We ran rev-vdW-DF2 on monoclinic Bi8TeSe3S2 (Pm, no. 6) and found that its volume of the conventional unit cell is 427.5 Å³ and its number of formula units Z is 1. We ran r2SCAN+D3(BJ)-ATM on trigonal Sc2CuGa3 (P3m1, no. 156) and found that its unit-cell volume is 101.7 Å³ and its number of atoms in the cell is 6. When orthorhombic Ti3Mn2Ni5Sb5 (Imm2, no. 44) is calculated with r2SCAN, the volume of the unit cell is 517.5 Å³, the number of atoms in the cell is 30 and the volume per atom is 17.25 Å³. We ran rev-vdW-DF2 on trigonal ZrTaSe4 (P-3m1, no. 164) and found that its cell volume is 139.7 Å³, its number of atoms in the cell is 6 and its volume per atom is 23.28 Å³. When orthorhombic Cs2K5Au3 (Cmc2_1, no. 36) is calculated with r2SCAN, the volume of the conventional unit cell is 1829 Å³ and the number of formula units Z is 4. When Y2Ti(AsF6)4F6 (C2/m) is calculated with r2SCAN, the conventional cell volume (74 atoms) is 1002 Å³. When O3-KCrO2 is calculated with r2SCAN+U, the unit cell volume (hexagonal axes, Z = 3) is 144.4 Å³. We ran r2SCAN on cubic TaNi2Zn (Fm-3m, no. 225) and found that its volume of the conventional unit cell (Z = 4) is 205.3 Å³. We ran HSEsol on triclinic KAg7Ga8Te8S8 (P1, no. 1) and found that its volume of the unit cell is 816.0 Å³ and its number of atoms in the cell is 32. We ran PBEsol+D3(BJ) on tetragonal SrAu2Ga2 (P4/nmm, no. 129) and found that its cell volume V is 203.0 Å³ and its number of formula units Z is 2. When tetragonal Fe12Pt3Pd (I4/mmm, no. 139) is calculated with PBEsol, the cell volume (32 atoms) is 395.3 Å³. We ran HSE06 on tetragonal ThSnN (P4/nmm, no. 129) and found that its unit cell volume is 137.9 Å³ and its number of atoms in the cell is 6. When tetragonal CdB2S4 (I-4, no. 82) is calculated with PBE, the unit cell volume is 243.3 Å³, the number of formula units Z is 2 and the volume per atom is 17.38 Å³. We ran HSE06 on trigonal BaCa2Sb2 (P-3m1, no. 164) and found that its unit cell volume is 195.4 Å³ and its number of formula units Z is 1. When delafossite CuInO2 is calculated with RPBE, the unit cell volume (hexagonal axes) is 178.9 Å³ and the number of formula units Z is 3. We ran PET-OMat-S (machine-learned potential) on orthorhombic Pt2SiGe (Pmc2_1, no. 26) and found that its volume of the conventional unit cell is 128.7 Å³ and its number of formula units Z is 2. We ran r2SCAN on orthorhombic Mg2PdO3 (Immm, no. 71) and found that its volume of the conventional unit cell is 120.7 Å³ and its number of atoms in the cell is 12. When monoclinic Cd3Ga3Bi3SeS2 (Cm, no. 8) is calculated with HSE06, the unit cell volume is 703.0 Å³ and the number of atoms in the cell is 24. When cubic MnIr2Ga (Fm-3m, no. 225) is calculated with MS-B86bl, the conventional cell volume (16 atoms) is 219.3 Å³ and the volume per atom is 13.70 Å³. We ran r2SCAN on monoclinic CsCuCl3 (C2/c, no. 15) and found that its cell volume V is 1111 Å³, its number of atoms in the cell is 40 and its volume per atom is 27.77 Å³. We ran PBE+D3(BJ) on trigonal Pt2Se3Te (P3m1, no. 156) and found that its unit cell volume is 124.6 Å³ and its number of formula units Z is 1. When K2NiAs2 (Cmcm) is calculated with LDA, the volume of the unit cell is 471.3 Å³, the number of formula units Z is 4 and the volume per atom is 23.57 Å³. When In3GaN3As (Cm) is calculated with PET-OMAD-S (machine-learned potential), the unit cell volume (16 atoms) is 273.3 Å³ and the volume per atom is 17.08 Å³. When cubic NaCaBi (F-43m, no. 216) is calculated with LDA, the unit cell volume is 390.9 Å³ and the number of formula units Z is 4. We ran rVV10 on Pt5S3Se5Te2 (P3m1) and found that its volume of the unit cell is 330.1 Å³ and its number of atoms in the cell is 15. When rhombohedral NaFe4N4 (R-3m, no. 166) is calculated with r2SCAN, the conventional cell volume (hexagonal axes) is 303.8 Å³ and the number of formula units Z is 3. We ran HSE06 on tetragonal CaZnAl6 (P4/mmm, no. 123) and found that its unit cell volume (8 atoms) is 160.0 Å³. We ran r2SCAN on NaKTa2S4 (P-3m1) and found that its unit cell volume is 150.1 Å³ and its number of atoms in the cell is 8. We ran r2SCAN on tetragonal CrZrO4 (I4_1md, no. 109) and found that its volume of the conventional unit cell (24 atoms) is 267.4 Å³ and its volume per atom is 11.14 Å³. When orthorhombic Ti2MoAlN2 (Imm2, no. 44) is calculated with PET-MAD-S 1.6 (machine-learned potential), the conventional cell volume is 143.4 Å³ and the number of atoms in the cell is 12. When tetragonal EuSrTi2O6 (I-42m, no. 121) is calculated with PBEsol, the conventional cell volume is 233.5 Å³ and the number of formula units Z is 2. We ran r2SCAN on In3Ga2SbAs4 (Cm) and found that its volume of the unit cell is 545.5 Å³, its number of formula units Z is 2 and its volume per atom is 27.27 Å³.